{"compound": "cubic TiO2", "space_group": "Fm-3m", "method": "PBEsol", "direction-averaged optical dielectric constant": 10.03, "n_avg (long-wavelength limit, mean over directions)": 3.166, "linear birefringence (e-ray index minus o-ray index)": 0.000, "experiment": "TiO2 (anatase, I41/amd): refractive index 2.6 (at 589 nm, single value); TiO2 (rutile, P42/mnm): electronic permittivity 7.3 (square of refractive index), size of the birefringence 0.287 (visible)"}
{"compound": "beryllium telluride BeTe", "space_group": "F-43m", "system": "at 2 GPa", "method": "PBEsol", "direction-averaged optical dielectric constant": 7.683, "n_avg (long-wavelength limit, mean over directions)": 2.772, "linear birefringence (e-ray index minus o-ray index)": 0.000, "experiment": "BeTe (F-43m) at ambient pressure: refractive index 2.65 (at 589 nm); BeTe (zinc blende, F-43m) at ambient pressure: electronic permittivity 7 (298 K, infrared reflection)"}
{"compound": "HfO2", "space_group": "P42/nmc", "method": "PBEsol", "direction-averaged optical dielectric constant": 5.133, "n_avg (long-wavelength limit, mean over directions)": 2.266, "linear birefringence (e-ray index minus o-ray index)": -0.105, "experiment": "HfO2 (phase not stated): electronic permittivity 4 (refractive index squared), refractive index 1.95 (infrared)"}
{"compound": "lithium iodide LiI", "space_group": "Pm-3m", "method": "PBEsol", "direction-averaged optical dielectric constant": 4.490, "n_avg (long-wavelength limit, mean over directions)": 2.119, "linear birefringence (e-ray index minus o-ray index)": 0.000, "experiment": "LiI (Fm-3m): refractive index 1.955 (at 589 nm, 298 K); LiI (phase not stated): electronic permittivity 3.8 (from n squared)"}
{"compound": "Ba4SeO3", "space_group": "Pm-3m", "method": "PBE", "direction-averaged optical dielectric constant": 4.687, "n_avg (long-wavelength limit, mean over directions)": 2.165, "linear birefringence (e-ray index minus o-ray index)": 0.000}
{"compound": "ordered Hf0.75Zr0.25O2", "space_group": "Amm2", "system": "under uniaxial strain of +1% in the [001] direction", "method": "PBEsol", "direction-averaged optical dielectric constant": 5.229, "n_avg (long-wavelength limit, mean over directions)": 2.287}
{"compound": "scandium indium oxide ScInO3", "space_group": "R3c", "method": "PBEsol", "direction-averaged optical dielectric constant": 4.832, "n_avg (long-wavelength limit, mean over directions)": 2.198, "linear birefringence (e-ray index minus o-ray index)": -0.069}
{"compound": "cubic BSb", "method": "AM05", "direction-averaged optical dielectric constant": 11.20, "n_avg (long-wavelength limit, mean over directions)": 3.346, "linear birefringence (e-ray index minus o-ray index)": 0.000}
{"compound": "lithium titanium oxide Li2TiO3", "space_group": "C2/c", "method": "PBEsol", "direction-averaged optical dielectric constant": 5.309, "n_avg (long-wavelength limit, mean over directions)": 2.304}
{"compound": "ordered CsI0.75Br0.25", "space_group": "Im-3m", "method": "PBEsol", "direction-averaged optical dielectric constant": 3.406, "n_avg (long-wavelength limit, mean over directions)": 1.845, "linear birefringence (e-ray index minus o-ray index)": 0.000}
{"compound": "TiSiC2", "space_group": "P3m1", "method": "PBEsol", "remark": "doubtful", "direction-averaged optical dielectric constant": 14.05, "Tr(κL)/3 at 300 K [W m-1 K-1]": 86.62, "basal-plane (⊥ c) lattice thermal conductivity at T = 300 K [W m-1 K-1]": 101.9, "lattice contribution to the c-axis thermal conductivity at 300 K [W m-1 K-1]": 56.08, "directionally averaged lattice thermal conductivity at 300 K without isotope scattering [W m-1 K-1]": 92.50, "n_avg (long-wavelength limit, mean over directions)": 3.748}
{"compound": "ScTaO4", "space_group": "Cmmm", "method": "PBEsol", "direction-averaged optical dielectric constant": 5.354, "n_avg (long-wavelength limit, mean over directions)": 2.314}
{"compound": "AlBN2", "space_group": "P3m1", "method": "LDA", "direction-averaged optical dielectric constant": 4.874, "n_avg (long-wavelength limit, mean over directions)": 2.208, "linear birefringence (e-ray index minus o-ray index)": 0.007}
{"compound": "ordered CsI0.25Br0.75", "space_group": "Im-3m", "method": "PBEsol", "direction-averaged optical dielectric constant": 3.251, "n_avg (long-wavelength limit, mean over directions)": 1.803, "linear birefringence (e-ray index minus o-ray index)": 0.000}
{"compound": "indium oxide In2O3", "space_group": "P-3m1", "method": "PBE", "remark": "doubtful", "direction-averaged optical dielectric constant": 6.298, "experiment": "In2O3 (Ia-3): electronic permittivity 3.95"}
{"compound": "HfTi3O8", "space_group": "C222", "method": "PBEsol", "direction-averaged optical dielectric constant": 5.988, "n_avg (long-wavelength limit, mean over directions)": 2.447}
{"compound": "aluminum indium nitride Al2InN3", "space_group": "P-3m1", "system": "keeping the Sc2InN3 lattice", "method": "PBEsol", "remark": "doubtful", "direction-averaged optical dielectric constant": 8.571, "n_avg (long-wavelength limit, mean over directions)": 2.928}
{"compound": "InGaAlP3", "space_group": "P3m1", "method": "PBEsol", "remark": "doubtful", "direction-averaged optical dielectric constant": 10.02, "Tr(κL)/3 at 300 K [W m-1 K-1]": 32.24, "basal-plane (⊥ c) lattice thermal conductivity at T = 300 K [W m-1 K-1]": 36.95, "lattice contribution to the c-axis thermal conductivity at 300 K [W m-1 K-1]": 22.80, "directionally averaged lattice thermal conductivity at 300 K without isotope scattering [W m-1 K-1]": 32.78, "n_avg (long-wavelength limit, mean over directions)": 3.166}
{"compound": "AlAs", "space_group": "F-43m", "system": "on the lattice of AlP", "method": "PBEsol", "direction-averaged optical dielectric constant": 9.120, "n_avg (long-wavelength limit, mean over directions)": 3.020, "linear birefringence (e-ray index minus o-ray index)": 0.000, "experiment": "unstrained AlAs (F-43m): refractive index 3.11 (at 633 nm); unstrained AlAs (sphalerite, F-43m): electronic permittivity 8.16 (extrapolated to high frequency)"}
{"compound": "K4BrF3", "space_group": "Pm-3m", "method": "LDA", "direction-averaged optical dielectric constant": 2.235, "n_avg (long-wavelength limit, mean over directions)": 1.495, "linear birefringence (e-ray index minus o-ray index)": 0.000}